Simulation summary

Q: What does DFT-HSE06 give for Ca₃La₄(101) in I4/mmm, No. 139 (3.7 Å slab)?
A: The calculated band gap is 0.00 eV.

Task: estimate the r2SCAN+rVV10 shifted to the HSE06 gap result for KTl₂In₃Br₆ in C2/m, No. 12.
Answer: refractive index at long wavelengths 2.30, electronic permittivity 5.29, refractive index at 589 nm 2.53, birefringence at long wavelengths 0.092, birefringence at 589 nm 0.183 and onset of direct absorption at 1 per μm 2.39 eV

Task: estimate the r2SCAN+U result for K3CrO4 in Fmm2.
Answer: calculated least direct gap 0.85 eV

Task: estimate the r2SCAN+rVV10 shifted to the HSE06 gap result for RbLi₂SbS₄ in I4̄2m, No. 121.
Answer: onset of direct absorption at 1 per μm 3.78 eV, calculated onset above band gap 0.49 eV, onset of direct absorption at 10 per μm 3.93 eV, direct absorption at 589 nm 0.00 per μm and efficiency of an ideal solar cell 0.5 μm thick by direct absorption 0.5 %